Calculated properties

| Formula | Symmetry | System | Method | εs | expt. |
|---|---|---|---|---|---|
| ErPdSb | F-43m | - | r²SCAN | 18 | - |
| Ba4Mg(CN2)4F2 | P2_1/c | - | r²SCAN | 11 | - |
| GaPOS3 | P1 | - | PBEsol | 8 | - |
| Al2GeTe4 | I-4 | - | r2SCAN and r2SCAN+rVV10 | 13 | - |
| Co3Cr4(PO4)6 | P-1 | - | r2SCAN+U and HSE06 | 8 | - |
| 2H-SiC | - | B4-type starting model | r²SCAN | 10 | SiC (6H, P63mc): static permittivity 9.7 (298 K) |
| In2AlSb3 | I-4m2 | - | r2SCAN and r2SCAN+rVV10 | 15 | - |
| Ba3Sn2O7 | Cmmm | - | r2SCAN and r2SCAN+rVV10 | 20 | - |
| LiAlB2O5 | C2/c | - | r²SCAN | 5 | - |
| CsRbNa2SeTe | P4mm | - | PBEsol | 9 | - |
| Gd3Y13O24 | P1 | - | r2SCAN and HSE06 | 13 | - |
| K3VO2(SO4)2 | P2_1 | - | r²SCAN | 6 | - |